DFT results

Crystal; Space group; Theory; Remark; Result
4H-zinc(II) sulfide; P6₃mc, #186; r²SCAN; signs depend on the cell's orientation; "ionic contribution to the electro-optic coefficient r33 -0.49 pm/V; ionic contribution to the electro-optic coefficient r13 0.28 pm/V; ionic contribution to the electro-optic coefficient r51 0.28 pm/V"
monoclinic InAl₂Sb₃; Cc, #9; r2SCAN and r2SCAN+rVV10; signs depend on the cell's orientation; "ionic contribution to the electro-optic coefficient r33 0.64 pm/V; ionic contribution to the electro-optic coefficient r21 0.43 pm/V; ionic contribution to the electro-optic coefficient r62 0.50 pm/V; ionic contribution to the electro-optic coefficient r11 -0.53 pm/V; ionic contribution to the electro-optic coefficient r23 -0.31 pm/V; ionic contribution to the electro-optic coefficient r42 -0.37 pm/V"